Calculated properties

r²SCAN run on NaEr(SO4)2 (P2_1/m) finished: mean Bader atomic volume of sodium = 8.6 Å3, mean Bader atomic volume of erbium = 12.4 Å3, mean Bader atomic volume of sulfur = 3.4 Å3, mean Bader atomic volume of oxygen = 15.3 Å3
r²SCAN run on Ru3Ir (Pmm2) finished: mean Bader atomic volume of ruthenium = 13.2 Å3, mean Bader atomic volume of iridium = 15.1 Å3
r²SCAN run on BaCuO2 (Cmcm) finished: mean Bader atomic volume of barium = 23.9 Å3, mean Bader atomic volume of copper = 13.2 Å3, mean Bader atomic volume of oxygen = 14.4 Å3
r²SCAN run on YPd4Ga2 (P4_2/mnm) finished: mean Bader atomic volume of yttrium = 15.7 Å3, mean Bader atomic volume of palladium = 18.7 Å3, mean Bader atomic volume of gallium = 14.2 Å3
r2SCAN+U run on CoSn2O5 (Cmcm) finished: mean Bader atomic volume of cobalt = 10.3 Å3, mean Bader atomic volume of tin = 10.5 Å3, mean Bader atomic volume of oxygen = 14.5 Å3
r2SCAN+U run on double perovskite Sr2CuOsO6 finished: mean Bader atomic volume of strontium = 15.7 Å3, mean Bader atomic volume of copper = 8.8 Å3, mean Bader atomic volume of osmium = 9.8 Å3, mean Bader atomic volume of oxygen = 12.2 Å3
r²SCAN run on RbNbB2O6 (Pmn2_1) finished: mean Bader atomic volume of rubidium = 27.3 Å3, mean Bader atomic volume of niobium = 9.0 Å3, mean Bader atomic volume of boron = 1.7 Å3, mean Bader atomic volume of oxygen = 16.8 Å3
r2SCAN+U+rVV10 run on NaPbMnCl6 (C2) finished: mean Bader atomic volume of sodium = 8.6 Å3, mean Bader atomic volume of lead = 24.8 Å3, mean Bader atomic volume of manganese = 9.7 Å3, mean Bader atomic volume of chlorine = 31.3 Å3
r²SCAN run on Zr2(PO4)2(SO4) (Pc) finished: mean Bader atomic volume of zirconium = 10.1 Å3, mean Bader atomic volume of phosphorus = 2.8 Å3, mean Bader atomic volume of sulfur = 3.4 Å3, mean Bader atomic volume of oxygen = 17.3 Å3
r2SCAN+rVV10 run on Zn3Te2Se (Cc) finished: mean Bader atomic volume of zinc = 16.1 Å3, mean Bader atomic volume of tellurium = 38.5 Å3, mean Bader atomic volume of selenium = 31.5 Å3
r²SCAN run on La3Pd2Ag9 (Immm) finished: mean Bader atomic volume of lanthanum = 22.9 Å3, mean Bader atomic volume of palladium = 19.9 Å3, mean Bader atomic volume of silver = 21.4 Å3
r²SCAN run on SrAgSn4 (P2_1/m) finished: mean Bader atomic volume of strontium = 20.9 Å3, mean Bader atomic volume of silver = 22.0 Å3, mean Bader atomic volume of tin = 30.3 Å3
r²SCAN run on CaZrF6 (Cmme) finished: mean Bader atomic volume of calcium = 12.0 Å3, mean Bader atomic volume of zirconium = 9.2 Å3, mean Bader atomic volume of fluorine = 13.5 Å3
r²SCAN run on Mg6Zn5In (P2/m) finished: mean Bader atomic volume of magnesium = 6.6 Å3, mean Bader atomic volume of zinc = 28.9 Å3, mean Bader atomic volume of indium = 35.6 Å3
r²SCAN run on CoPd3 (P6_3/mmc) finished: mean Bader atomic volume of cobalt = 11.0 Å3, mean Bader atomic volume of palladium = 15.3 Å3
r²SCAN run on Sc6PdAg5 (Cmmm) finished: mean Bader atomic volume of scandium = 11.9 Å3, mean Bader atomic volume of palladium = 28.1 Å3, mean Bader atomic volume of silver = 27.0 Å3
r²SCAN run on Ti4AgN2 (Cmcm) finished: mean Bader atomic volume of titanium = 10.4 Å3, mean Bader atomic volume of silver = 23.5 Å3, mean Bader atomic volume of nitrogen = 12.2 Å3
r²SCAN run on YCuGa2 (Cmcm) finished: mean Bader atomic volume of yttrium = 15.5 Å3, mean Bader atomic volume of copper = 16.6 Å3, mean Bader atomic volume of gallium = 19.1 Å3
r2SCAN+rVV10 run on K4Au2SbP (Amm2) finished: mean Bader atomic volume of potassium = 23.0 Å3, mean Bader atomic volume of gold = 34.1 Å3, mean Bader atomic volume of antimony = 46.0 Å3, mean Bader atomic volume of phosphorus = 36.4 Å3
r²SCAN run on CePd6Cd (P4/mmm) finished: mean Bader atomic volume of cerium = 16.5 Å3, mean Bader atomic volume of palladium = 17.0 Å3, mean Bader atomic volume of cadmium = 15.1 Å3
r²SCAN run on Sr3Zn2Al9 (Immm) finished: mean Bader atomic volume of strontium = 18.7 Å3, mean Bader atomic volume of zinc = 21.9 Å3, mean Bader atomic volume of aluminum = 22.2 Å3
r²SCAN run on YMgTl (P-62m) finished: mean Bader atomic volume of yttrium = 18.8 Å3, mean Bader atomic volume of magnesium = 8.5 Å3, mean Bader atomic volume of thallium = 48.6 Å3
r²SCAN run on LaYS3 (P2_1/m) finished: mean Bader atomic volume of lanthanum = 20.6 Å3, mean Bader atomic volume of yttrium = 14.5 Å3, mean Bader atomic volume of sulfur = 28.2 Å3
r²SCAN run on Ti3Rh4Au (R-3m) finished: mean Bader atomic volume of titanium = 9.2 Å3, mean Bader atomic volume of rhodium = 18.1 Å3, mean Bader atomic volume of gold = 18.9 Å3